MnSnF₆ (space group P1̄) | PET-OMat-S (machine-learned potential) | volume of the conventional unit cell (Z = 1): 128.6 Å³ | volume per atom: 16.08 Å³
scheelite-type BaMoO4 (space group I41/a) | PET-OMATPES (a learned potential that was trained on r2SCAN), at its own relaxed structure and not DFT's | volume of the conventional unit cell: 400.3 Å³ | number of atoms in the cell: 24
PbBiO₂F (space group P4/nmm) | optB86b-vdW | volume of the conventional unit cell: 162.5 Å³ | number of formula units Z: 2
Cd₆NiPtAu₄ (space group I4/mmm) | PBEsol | volume of the conventional unit cell (24 atoms): 417.8 Å³ | volume per atom: 17.41 Å³